Simulation summary

* Sr2LaTaO6 (space group R-3): BLYP conventional cell volume (hexagonal axes, Z = 3) 481.4 Å³
* C15 ThRu2: CHGNet 0.3.0 (machine-learned potential) conventional cell volume 450.7 Å³, number of formula units Z 8
* orthorhombic BaO4I2 (space group Ccce): r²SCAN conventional cell volume (Z = 4) 599.7 Å³
* tetragonal Mo2RhCo (space group P4/mmm): PBEsol conventional cell volume (Z = 1) 53.57 Å³
* monoclinic GaSbSe (space group Cm): r²SCAN+rVV10 conventional cell volume (Z = 4) 352.5 Å³
* tetragonal yttrium nickel borocarbide (space group I4/mmm): revTPSS conventional cell volume 127.4 Å³, number of atoms in the cell 12, volume per atom 10.62 Å³
* Ag3Se2 (space group P-421m): PET-OMat-S (machine-learned potential) conventional cell volume 237.2 Å³, number of atoms in the cell 10
* rhombohedral trithorium tetranitride (space group R-3m): PBE0 conventional cell volume (hexagonal axes) 353.2 Å³, number of atoms in the cell 21, volume per atom 16.82 Å³
* orthorhombic Ba4SnSbI (space group Imma): r²SCAN+rVV10 conventional cell volume (28 atoms) 1581 Å³
* cubic AgWO3 (space group Pm-3m): r²SCAN conventional cell volume 59.15 Å³, number of atoms in the cell 5
* orthorhombic Sr4V2O7 (space group Cmce): PBE+U conventional cell volume (52 atoms) 780.5 Å³
* monoclinic Cs5F4Br (space group C2/m): PET-MAD-S 1.6 (machine-learned potential) conventional cell volume (20 atoms) 623.7 Å³
* tetragonal W2Pt (space group I4/mcm): r²SCAN conventional cell volume 195.7 Å³, number of atoms in the cell 12, volume per atom 16.31 Å³
* SnBr2 (space group Pnna): r²SCAN+rVV10 conventional cell volume (Z = 8) 801.4 Å³
* monoclinic CSi3 (space group P21/m): PBE conventional cell volume (16 atoms) 243.3 Å³, volume per atom 15.21 Å³
* WPt2S6 (space group C2/m): rVV10 conventional cell volume 367.1 Å³, number of atoms in the cell 18
* trigonal InGa4AlAs6 (space group P3m1): MACE-MPA-0 (machine-learned potential) conventional cell volume (Z = 1) 295.6 Å³
* cubic FeCu2 (space group Fm-3m): EAM (force field) conventional cell volume 177.5 Å³, number of formula units Z 4
* PbMgBr2I2 (space group Pmm2): MACE-MPA-0+D3(BJ) (machine-learned potential) (remark: doubtful: it relaxed to a cell whose proportions differ from the given one's by over 8%) conventional cell volume 233.7 Å³, number of formula units Z 1
* pyrite-type PtP2 (space group Pa-3): PBE conventional cell volume 190.4 Å³, number of formula units Z 4
* rhombohedral Na4Lu4SeS7 (space group R3m): PET-OMAD-S (machine-learned potential) conventional cell volume (hexagonal axes, 48 atoms) 1035 Å³, volume per atom 21.57 Å³
* A7 elemental phosphorus: r²SCAN+D3(BJ) conventional cell volume (hexagonal axes) 92.67 Å³, number of atoms in the cell 6
* tetragonal Cs4TeHI (space group I4mm): PBEsol+D3(BJ) conventional cell volume 586.8 Å³, number of atoms in the cell 14
* Sr6Sb3O (space group Cmc21): r²SCAN+rVV10 conventional cell volume 1501 Å³, number of atoms in the cell 40